Computed values

1. Ba1 O4 Pb3 (I4mm, No. 107), fixed SrPb<sub>3</sub>O<sub>4</sub> cell: DFT-r2SCAN lowest optical phonon at the zone centre (negative if imaginary) 62.41 cm⁻¹
2. Cd1 Cu2 Ge1 Te4 (I-42m, No. 121), uniaxial strain ε = -1.6% along [001]: DFT-PBEsol lowest optical phonon at the zone centre (negative if imaginary) 40.25 cm⁻¹
3. C6 Ta5 Ti1 (P-3m1, No. 164): PET-OMat-S (machine-learned potential) lowest optical phonon at the zone centre (negative if imaginary) 70.41 cm⁻¹
4. Ge1 S2 (I-42d, No. 122), +3% biaxial (001) strain at constant perpendicular cell length: PET-OMat-S (machine-learned potential) lowest optical phonon at the zone centre (negative if imaginary) 80.60 cm⁻¹
5. Al1 Nb1 O4 (I-4m2, No. 119), I-4m2 before relaxation: DFT-PBEsol lowest optical phonon at the zone centre (negative if imaginary) 168.9 cm⁻¹, mean electronic relative permittivity 4.983, long-wavelength refractive index (mean over directions) 2.232, birefringence (extraordinary less ordinary index) -0.020
6. Se1 V1 (P-6m2, No. 187): BEEF-vdW lowest optical phonon at the zone centre (negative if imaginary) 284.0 cm⁻¹
7. Ag1 At4 In1 (I-4, No. 82): DFT-PBEsol lowest optical phonon at the zone centre (negative if imaginary) 19.81 cm⁻¹
8. B19 TiPt (Pmma, No. 51): DFT-PBEsol lowest optical phonon at the zone centre (negative if imaginary) 72.01 cm⁻¹
9. Bi2 Ge2 Se5 (R3m, No. 160): rev-vdW-DF2 lowest optical phonon at the zone centre (negative if imaginary) 24.72 cm⁻¹
10. Nb2 Sb3 Ta1 (Imm2, No. 44), at 6 gigapascals: DFT-r2SCAN lowest optical phonon at the zone centre (negative if imaginary) 44.13 cm⁻¹
11. Al2 C2 V3 W1 (P3m1, No. 156): DFT-PBEsol lowest optical phonon at the zone centre (negative if imaginary) 90.42 cm⁻¹, resistivity from phonons at 300 K (in the basal plane) 12.74 μΩ cm, electron-phonon coupling constant λ 0.268, electrons' mean free path at 300 K 7.924 nm
12. Al1 Cd1 Y1 (P6<sub>3</sub>/mmc, No. 194): MACE-MPA-0 (machine-learned potential) lowest optical phonon at the zone centre (negative if imaginary) -79.79 cm⁻¹
13. In1 Pd1 Pt1 Ti1 (F-43m, No. 216): DFT-HSE06 lowest optical phonon at the zone centre (negative if imaginary) 61.36 cm⁻¹
14. Sr3GeN3 (R-3): DFT-PBEsol lowest optical phonon at the zone centre (negative if imaginary) 87.16 cm⁻¹
15. MgCd3Zn2Se6 (P3m1), +0.8% biaxial strain in the (11-20) plane: DFT-HSE06 lowest optical phonon at the zone centre (negative if imaginary) 24.51 cm⁻¹
16. Ag1 Cu1 Sb1 (F-43m, No. 216), -4.5% biaxial (001) strain at constant perpendicular cell length: PET-OMAD-S (machine-learned potential) lowest optical phonon at the zone centre (negative if imaginary) 126.9 cm⁻¹
17. Al1 Ga1 S3 (Pmm2, No. 25): PET-OMAD-S (machine-learned potential) lowest optical phonon at the zone centre (negative if imaginary) 33.66 cm⁻¹
18. C3 V4 (Cmmm, No. 65): GFN1-xTB (tight binding) lowest optical phonon at the zone centre (negative if imaginary) 149.6 cm⁻¹
19. Pb6 Sn1 Te7 (R-3m, No. 166): PET-MAD-S 1.6 (machine-learned potential) lowest optical phonon at the zone centre (negative if imaginary) 21.99 cm⁻¹
20. F6 W1 Yb1 (Fm-3m, No. 225): DFT-HSE06 (remark: doubtful: the result may have an error that comes from the set-up or the analysis) lowest optical phonon at the zone centre (negative if imaginary) -1548 cm⁻¹
21. CdTiTeO6 (P312): DFT-PBEsol lowest optical phonon at the zone centre (negative if imaginary) 78.99 cm⁻¹, mean electronic relative permittivity 5.001, long-wavelength refractive index (mean over directions) 2.236, birefringence (extraordinary less ordinary index) -0.331
22. Ca1 Hg2 Sb2 (P-3m1, No. 164): DFT-PBEsol lowest optical phonon at the zone centre (negative if imaginary) 28.78 cm⁻¹
23. Pb3CdS2Se2 (R3m), -3% uniaxial strain along [11-20]: DFT-HSE06 lowest optical phonon at the zone centre (negative if imaginary) 32.50 cm⁻¹
24. F6 Pb1 Rb2 Zn1 (Fm-3m, No. 225): vdW-DF lowest optical phonon at the zone centre (negative if imaginary) -106.7 cm⁻¹
25. Cd2 Mg3 Se6 Zn1 (P1, No. 1): DFT-r2SCAN lowest optical phonon at the zone centre (negative if imaginary) 44.01 cm⁻¹, mean electronic relative permittivity 5.189, long-wavelength refractive index (mean over directions) 2.278
26. Au1 Fe4 Zr1 (F-43m, No. 216), (001)-plane biaxial strain: -1%: MACE-MPA-0 (machine-learned potential) lowest optical phonon at the zone centre (negative if imaginary) 97.27 cm⁻¹
27. Ga2 In5 N7 (I-4m2, No. 119): DFT-r2SCAN lowest optical phonon at the zone centre (negative if imaginary) 63.78 cm⁻¹
28. ZrZn5 (Cmmm): HISS lowest optical phonon at the zone centre (negative if imaginary) 89.61 cm⁻¹
29. Cd1 Hg1 Se4 Zn2 (P3m1, No. 156), at 4 gigapascals: DFT-PBEsol lowest optical phonon at the zone centre (negative if imaginary) 11.27 cm⁻¹
30. B1 Ga3 P4 (P-4m2, No. 115), (001)-plane biaxial strain: +2.25%: MACE-MPA-0+D3(BJ) (machine-learned potential) lowest optical phonon at the zone centre (negative if imaginary) 79.71 cm⁻¹
31. Mg1 S5 Se3 Zn7 (P3m1, No. 156): SevenNet-0 (machine-learned potential) lowest optical phonon at the zone centre (negative if imaginary) 27.53 cm⁻¹
32. Mo2 Si8 Ti1 W1 (P4/mmm, No. 123): PET-OMat-S (machine-learned potential) lowest optical phonon at the zone centre (negative if imaginary) 102.5 cm⁻¹